r2SCAN predicts that Ga₂Ni₂La [I4/mmm, #139] has a reflectance (λ = 450 nm) of 48 %, a reflectance (λ = 550 nm) of 44 %, a reflectance (λ = 633 nm) of 51 % and a reflectance (λ = 650 nm) of 53 %.
r²SCAN+rVV10 gives the (141) surface of B3AsP2 [Imm2] a γ_surf of 2.1 J/m^2.